First-principles data

[optB88-vdW] TaPd₂ (space group Immm) (remark: without LO-TO splitting): highest Γ-point phonon frequency = 202 cm-1
[r2SCAN meta-GGA] Sc₆PSe₅ (space group C2/m): Fermi-level DOS projected onto Sc 3d orbitals (per eV per Sc atom) = 0.85, Fermi-level DOS projected onto P 3p orbitals (per eV per P atom) = 0.017, Fermi-level DOS projected onto Se 4p orbitals (per eV per Se atom) = 0.050
[r2SCAN meta-GGA] Y₂Al₂Sn (space group P4/mbm): EFG V_zz (Sn) = -8.83 ×10²¹ V/m², asymmetry parameter η of the Sn EFG tensor = 0.00
[r2SCAN meta-GGA] Sr₄ZnSi₃ (space group Pmm2): Zn 3d electron count per atom (filled states) = 10, band center ε_3d − E_F of occupied Zn states = -7.09 eV, Si 3p electron count per atom (filled states) = 3.8, band center ε_3p − E_F of occupied Si states = -2.02 eV
[r2SCAN meta-GGA] Mn₆Co₅Ru (space group Immm): g(E_F) = 0.84 per eV per atom
[r2SCAN meta-GGA] TaW4MoN6 (space group P3m1): DOS near E_F (about ±0.4 eV) = 0.651 states/eV per atom
[r2SCAN meta-GGA] Sc₄Ni₃Cu₂ (space group C2/m): ε_2^inter(0.5 eV) = 74, ε_2^inter(0.75 eV) = 40, ε_2^inter(1 eV) = 28, ε_2^inter(1.25 eV) = 23, ε_2^inter(1.5 eV) = 20, ε_2^inter(2 eV) = 15
[r2SCAN meta-GGA] Pd₂Al₃ (space group I4/mmm): Fermi-level DOS projected onto Pd 4d orbitals (per eV per Pd atom) = 0.15, Fermi-level DOS projected onto Al 3p orbitals (per eV per Al atom) = 0.21
[r2SCAN meta-GGA] Pd₂Fe₇ (space group P3̄1m), on the lattice of Co2Fe7 (remark: doubtful: the cells may be in different spin or electronic states, so their differences needn't come from the stated change; without LO-TO splitting): highest Γ-point phonon frequency = 444 cm-1
[r2SCAN+rVV10 shifted to the HSE06 gap] AgSnH₂F₈ (space group P1̄): energy at which direct absorption first reaches 1 per micrometre = 3.23 eV, calculated absorption onset energy minus bandgap = 0.05 eV, energy at which direct absorption first reaches 10 per micrometre = 4.71 eV, direct-transition absorption coefficient α(589 nm) = 0.00 per μm, ideal solar cell efficiency for a 0.5 μm thick absorber with direct absorption only = 1.5 %
[r2SCAN+rVV10] KCuUSe₃ (space group Cmcm): magnetic moment = 0.3 Bohr magnetons per atom
[r2SCAN+rVV10] Pm-3m VIr3(111) on P63/mmc MoS2(0001): shortest distance across the interface = 2.34 Å, interface dipole Δ = 0.584 eV
[r2SCAN+rVV10] Cs₃CeSb₂Te₆ (space group C2/m): NN Sb–Te separation = 3.10 Å, NN Ce–Te separation = 3.20 Å, NN Cs–Te separation = 3.75 Å
[r2SCAN meta-GGA] ordered K₀.₅Na₀.₅AlH₄ (space group R3̄m): energy above the convex hull = 6 meV per atom, cohesive energy (E_coh) = 2.55 eV atom⁻¹, mass per unit volume = 1.26 g/cc
[r2SCAN+D3(BJ)] TaS2 (space group R-3m), +2% uniaxial strain along [0001]: average strain perpendicular to the loading direction = -0.073 %
[rVV10] C6H18B3Cl6N3Pb3 (space group R3c): electron effective mass m* = 0.98 mₑ
[r2SCAN+rVV10] NaInPaCl6 (space group P-31c): density of states effective mass for electrons = 18 mₑ, effective DOS N_c (T = 300 K) = 1.8e+21 cm⁻³, energy of the next same-spin conduction band above the lowest conduction band = 0.00 eV, separation between the spin-up and spin-down conduction band minima = 0.35 eV, m*_DOS,h = 19 mₑ, effective density of states at the valence band edge at 300 K = 2.1e+21 cm⁻³
[r2SCAN meta-GGA] Fr₂RbSiF₇ (space group Cmmm): energy above the convex hull = 9 meV per atom, mass per unit volume = 5.46 g/cc, formation enthalpy with spin-orbit coupling = -3.288 eV atom⁻¹
[r2SCAN meta-GGA] Hf₃Zr₂Sn (space group Cmmm): volume-specific absorption cross-section σ_abs/V of a small sphere in H₂O (400–700 nm) = 14 μm²/μm³, volume-specific absorption cross-section σ_abs/V of a small sphere in H₂O (700–1350 nm) = 4.7 μm²/μm³
[MACE-MPA-0 (machine-learned potential)] HfTiAg (space group I4mm): minimum optical phonon frequency ω_min at the Γ point (imaginary modes negative) = 99.77 cm-1
[r2SCAN + spin-orbit coupling] ZnScRhO₄ (space group Imma) (remark: The undoped crystal's own electrons and holes change the coefficient by 10 μV/K or more up to 10¹⁸ per cm³ at 900 K, and the second set's often at heavier doping and lower temperature too. Those values hang on the gap, and on giving electrons and holes the same relaxation time. r2SCAN usually makes a gap too narrow. HSE06 gives these bands a gap of 2.66 eV): σ/τ at zero doping and T = 600 K = 6.7e-05 ×10¹⁸ per Ω m s, σ/τ at zero doping and T = 900 K = 0.0058 ×10¹⁸ per Ω m s
[r2SCAN meta-GGA] InGaB2N4 (space group I-42m), at 3 GPa: unit-cell edge length a = 4.069 Å, unit cell dimension c = 8.807 Å, mass per unit volume = 5.971 g/cc, average distance from each atom to its closest neighbor = 1.743 Å, shortest In–X distance (X in the first shell) = 2.059 Å, maximum first-shell bond length around indium = 2.059 Å
[r2SCAN meta-GGA] NaPr(SeO₄)₂ (space group P1̄): constant-volume specific heat capacity at 298 K = 0.496 J/(g K)
[r2SCAN meta-GGA] LaMo₂O₇F (space group P2/c): elastic stiffness constant C46 = -0.4 GPa
[HSE06 hybrid DFT] LiPa₂TaO₈ (space group Cmmm): calculated smallest direct gap = 4.59 eV, calculated energy gap including spin-orbit interaction = 4.35 eV, calculated SOC-corrected minimum direct gap = 4.39 eV
[r2SCAN meta-GGA] LiMoO₂(AsO₄) (space group Pna2₁): density of states effective mass for electrons = 9.0 mₑ, effective DOS N_c (T = 300 K) = 6.7e+20 cm⁻³, gap to the next-higher conduction band = 0.00 eV, hole effective mass = 4.4 mₑ, m*_DOS,h = 4.5 mₑ, effective density of states at the valence band edge at 300 K = 2.4e+20 cm⁻³
[r2SCAN meta-GGA] Pr₂O₂Se (space group P3̄m1), at 600 K: median mean free path of heat-carrying phonons = 22 nm, median v_g (heat carriers) = 2.5 km s⁻¹, median phonon lifetime (heat-carrying modes) = 9.0 ps
[an optimally tuned hybrid (PBE-based)] Ba₂NCl (space group R3̄m): tuned short-range Fock exchange fraction α = 11.3 %, quadratic spread of the Wannier function used to tune the functional = 3.62 Å²
[r2SCAN+U+rVV10] C₆H₈FeKN₃O₁₀ (space group P2/c): K 3p electron count per atom (filled states) = 6.0, occupied K 3p band center relative to the valence band maximum = -12.38 eV, Fe 3d electron count per atom (filled states) = 6.1, occupied Fe 3d band center relative to the valence band maximum = -3.61 eV, C 2p electron count per atom (filled states) = 1.9, occupied C 2p band center relative to the valence band maximum = -7.19 eV
[r2SCAN meta-GGA] Ac₃MoO₆Cl₃ (space group P6₃/m): Ac 6d electron count per atom (filled states) = 1.1, occupied Ac 6d band center relative to the valence band maximum = -2.43 eV, Ac 5f electron count per atom (filled states) = 0.4, occupied Ac 5f band center relative to the valence band maximum = -1.82 eV, Mo 4d electron count per atom (filled states) = 3.3, occupied Mo 4d band center relative to the valence band maximum = -4.04 eV
[r2SCAN+rVV10] ordered Hg₀.₅Cd₀.₅S (space group P4̄m2), at 300 K: phonon thermal conductivity (κ_ph) = 1.0 W m-1 K-1, phonon thermal conductivity of the isotopically pure crystal = 1.1 W m-1 K-1, κ_ph with boundary scattering for 100 nm grains = 0.94 W m-1 K-1, lattice thermal diffusivity = 0.68 mm²/s, volumetric heat capacity at constant volume = 1.53 MJ/(m³ K), anharmonic phonon line width in % of frequency (heat-capacity-weighted average) = 5.3
[r2SCAN meta-GGA] CoMnS₄ (space group P2₁/c): mean atomic spin moment of cobalt including its induced spin density = 2.39 μ_B, mean atomic spin moment of manganese including its induced spin density = 4.55 μ_B